Simulation summary

## V<sub>3</sub>Fe (space group Pm-3n)
HISS results
unit cell volume (Z = 2): 94.58 Å³

## K<sub>2</sub>CuBr (space group Cmcm)
PBEsol results
conventional cell volume: 546.9 Å³
number of formula units Z: 4
volume per atom: 34.18 Å³

## Cm<sub>2</sub>MoO<sub>6</sub> (space group C2/c)
r²SCAN+U results
conventional cell volume (72 atoms): 994.3 Å³
volume per atom: 13.81 Å³

## AgCo<sub>4</sub>MnSe<sub>8</sub> (space group F-43m)
r2SCAN results
cell volume (56 atoms): 1061 Å³

## RhAl (space group P2<sub>1</sub>3)
PET-OMAD-S+D3(BJ) (machine-learned potential) results
cell volume (8 atoms): 105.2 Å³
volume per atom: 13.15 Å³

## ScTa<sub>3</sub>Ru<sub>4</sub> (space group P4/mmm)
PBEsol results
volume of the conventional unit cell (Z = 1): 123.8 Å³

## CaCl2-type CaBr<sub>2</sub>
r²SCAN0 results
cell volume: 198.0 Å³
number of formula units Z: 2

## Ag<sub>2</sub>MgGeS<sub>4</sub> (space group Pc)
r2SCAN results
unit cell volume: 358.7 Å³
number of atoms in the cell: 16

## CsK<sub>3</sub>Hf<sub>4</sub>Te<sub>8</sub> (space group R3m)
PBEsol results
volume of the conventional unit cell (hexagonal axes): 1471 Å³
number of formula units Z: 3

## 1T-TaSe<sub>2</sub>
r²SCAN+D3(BJ) results
conventional cell volume: 66.15 Å³
number of formula units Z: 1
volume per atom: 22.05 Å³

## MoAs (space group Cmcm)
mBEEF results
unit cell volume (Z = 4): 129.1 Å³
volume per atom: 16.13 Å³

## MgTi2Sn (space group P4/mmm)
vdW-DF-C09 results
unit-cell volume: 73.44 Å³
number of formula units Z: 1

## Mg<sub>2</sub>SiO<sub>4</sub> (space group Cmc2<sub>1</sub>)
PBEsol results
unit cell volume: 244.5 Å³
number of atoms in the cell: 28

## In3AlP2SbAs (space group Cm)
r2SCAN results
volume of the conventional unit cell: 433.8 Å³
number of formula units Z: 2

## CaNb<sub>2</sub>O<sub>6</sub> (space group P2<sub>1</sub>/c)
r2SCAN results
conventional cell volume: 447.5 Å³
number of formula units Z: 4

## Li<sub>4</sub>MgTeO<sub>6</sub> (space group C2)
r2SCAN results
conventional cell volume: 220.8 Å³
number of atoms in the cell: 24